Simulation summary

A missing selenium atom in ordered MoSe1.5S0.5 (P3m1, #156) (crystallographic site 1a located at 0, 0, 0.62) was studied in DD-RSH-CAM (remark: further charges may be stable), where its (0/-) acceptor level above the valence band equals 1.00 eV and its (0/-) acceptor level below the conduction band equals 0.22 eV.

pyrite-type ferrous fluoride was studied in PBEsol+DMFT, where its maximum dynamically screened moment of a d shell in the paramagnetic state equals 3.923 μB and its largest instantaneous d-shell magnetic moment equals 3.933 μB.

InZnIrLa2 (P21/m, #11) was studied in r²SCAN, where its imaginary part of the interband dielectric function at 0.5 eV equals 64, its imaginary part of the interband dielectric function at 0.75 eV equals 59, its imaginary part of the interband dielectric function at 1 eV equals 38, its imaginary part of the interband dielectric function at 1.25 eV equals 30, its imaginary part of the interband dielectric function at 1.5 eV equals 22 and its imaginary part of the interband dielectric function at 2 eV equals 20.

SnIn3Cu2 (Fmm2, #42) was studied in r²SCAN, where its atomic volume equals 20 Å³ per atom.

Ba2CuAuAs2 (C2/m) was studied in PBEsol, where its mean density of states in a window of roughly ±0.4 eV centred on EF equals 0.188 states/eV per atom.

Au5W (Cmmm, #65) was studied in optB86b-vdW, where its atomic volume equals 17 Å³ per atom.

CdSr2AsP (Cmc21, #36) was studied in r2SCAN+rVV10, where its energy above the hull (EAH) equals 0.0 meV/atom, its cohesive energy equals 3.50 eV per atom and its density equals 4.73 g/cc.

Within r²SCAN, DyPtAs (P63/mmc) is found to have an optical dielectric constant (real part, 633 nm) of 4.3 and an Im(ε) at 633 nm of 14.

Al2Mg2S5 (P-3m1, #164) was studied in r2SCAN+rVV10, where its B0 equals 47 GPa.

Within r2SCAN+rVV10, a bilayer of CrPSe4 is found to have a normal stiffness of 47.0 GPa/nm, an interlayer shear stiffness of 17.4 GPa/nm and a gap between the layers' outermost nuclei of 2.56 angstrom.

Within LDA, BaSb (P-6m2, #187) is found to have an atomic volume of 40 Å³ per atom.

melilite-type MnBa2Si2O7 was studied in r2SCAN+U, where its energy above the hull (EAH) equals 0.0 meV/atom and its density equals 4.40 g/cc.

Within r2SCAN+D3(BJ), NaZnSb (sodium zinc antimonide) (P-6m2, #187) is found to have a theoretical bandgap of 0.4 eV.

Iron replacing copper in HgCu2SiTe2S2 (C2, #5) (at the allowed chemical potentials that minimize its formation energy) was studied in r2SCAN with HSE06 band edges, where its defect formation energy with EF halfway between the VBM and CBM equals 0.63 eV.

rutile manganese difluoride was studied in r²SCAN, where its longitudinal wave velocity vl equals 5.82 km s⁻¹, its transverse sound speed cT equals 2.67 km s⁻¹ and its Debye temperature equals 368 K. In experiments on it, the longitudinal speed of sound is 5.779 km/s (rutile, 300 K, Hill average of single-crystal constants, pulse ultrasonic), the transverse speed of sound is 2.76 km/s (rutile, polycrystal) and the Debye temperature is 397.6 K (rutile, 298 K, from elastic constants, from Hill average sound velocities at room temperature, resonance).

Within r2SCAN+rVV10 with HSE06 band edges, P63/mmc PtSb(10-11) on P21/m ZrS3(001) (remark: this method failed a lab check: a barrier's change between two metals on one substrate) is found to have an electron barrier height of 0.19 eV and a hole barrier height of 1.78 eV.

PbNi2Ho2 (Cmmm, #65) was studied in r²SCAN, where its elastic stiffness C44 equals 43.3 GPa, its elastic stiffness C55 equals 33.3 GPa and its elastic stiffness C66 equals 51.0 GPa.

Within r²SCAN, the (010) surface of CaGa (Cmcm) (ending in Ca over Ga) is found to have an out-of-plane displacement of outer calcium atoms (positive away from the slab centre) of -0.04 angstrom.

Within r²SCAN, Bi2Pd7MnAs2 (I4/mmm, #139) is found to have a theoretical bandgap of 0.0 eV.

Within r2SCAN with HSE06 band edges, O vacancy in In7GaO12 (C2/c) (site 8f at 0.13 0.37 0.04, in the growth that favours it most) (remark: further charges may be stable) is found to have a formation energy at the VBM for charge state +2 of -4.17 eV, a formation energy at the VBM for charge state +1 of -1.60 eV and a formation energy at the VBM for charge state 0 of 1.03 eV.

Sr2Bi2O5 (Pnma) was studied in r²SCAN, where its c-axis hole effective mass equals 0.49 m₀, its b-axis hole mass mh,b equals 4.3 m₀ and its hole effective mass along the a axis equals 44 m₀.

TiNb2As (I-4) was studied in r²SCAN, where its elastic stiffness C11 equals 226 GPa, its elastic stiffness C12 equals 172 GPa, its elastic stiffness C13 equals 116 GPa, its elastic stiffness C33 equals 316 GPa, its elastic stiffness C44 equals 64.4 GPa and its elastic stiffness C66 equals 79.4 GPa.

Within r²SCAN, YSrBS4 (P21/m, #11) is found to have an atomic volume of 21 Å³ per atom.

Within r²SCAN, irarsite (IrAsS) (P213) (remark: signs depend on the cell's orientation) is found to have a piezoelectric stress constant (e14) of -0.08 C/m².

Within r2SCAN+rVV10, TeSO5 (P-1) (remark: without LO-TO splitting) is found to have a highest phonon wavenumber at q = 0 (without LO–TO splitting) of 1311 cm^-1.

PuCoBaO6 (P-31c, #163) was studied in r2SCAN+U shifted to the HSE06 gap, where its theoretical energy difference ΔE (absorption onset minus band gap) equals 0.18 eV, its photon energy hν at the 10 per micron onset of direct absorption equals 2.96 eV, its linear absorption coefficient (direct transitions, 589 nm) equals 0.00 per μm and its maximum theoretical PV efficiency for a 0.5-micrometer-thick absorber (direct absorption only) equals 9.5 %.

A (10-1) slab of VNbSrNaO6 (P21, #4) was studied in r²SCAN, where its surface energy per unit area equals 0.9 J m-2.

Within r2SCAN+rVV10 shifted to the HSE06 gap, AgB2AsO6 (C2/c, #15) is found to have a long-wavelength refractive index of 1.77, a high-frequency dielectric constant of 3.14, a refractive index at a wavelength of 589 nm of 1.80, a long-wavelength Δn of 0.055, a birefringence at 589 nm of 0.059 and an Abbe number (νd) of 40.

Within HSE06, Sr4OBr6 (P63mc, #186) is found to have a theoretical bandgap of 5.7 eV.

Within r²SCAN, InTi3N (Cmmm, #65) is found to have a plasma frequency of 2.65 eV, a root-mean-square Fermi velocity of 2.51 ×10⁵ m/s, a ρλ of 19.2 ×10⁻¹⁶ Ω m², a lowest Drude plasma frequency of 1.97 eV, a largest principal value of ωp of 3.53 eV and a best-axis ρλ of 11.5 ×10⁻¹⁶ Ω m².

Valence-band holes in In2GeS4 (Pnma, #62) was studied in r2SCAN+SOC (remark: The undoped crystal's own electrons and holes change the coefficient by 10 μV/K or more up to 10¹⁸ per cm³ at 900 K, and the second set's often at heavier doping and lower temperature too. Those values hang on the gap, and on giving electrons and holes the same relaxation time. r2SCAN usually makes a gap too narrow. HSE06 gives these bands a gap of 1.30 eV), where its S (900 K, doping 1e+18 cm⁻³) equals 491 μV/K, its S (900 K, doping 1e+19 cm⁻³) equals 455 μV/K, its S (900 K, doping 1e+20 cm⁻³) equals 262 μV/K and its S (900 K, doping 1e+21 cm⁻³) equals 68 μV/K.

Rh6MnTi5 (P2/m, #10) was studied in r²SCAN, where its main component Vzz of the EFG tensor at Mn equals -0.85 ×10²¹ V/m², its Mn quadrupolar asymmetry parameter ηQ equals 0.00, its Mn quadrupolar coupling magnitude equals 6.82 MHz and its highest pure quadrupole resonance frequency of manganese equals 2.05 MHz.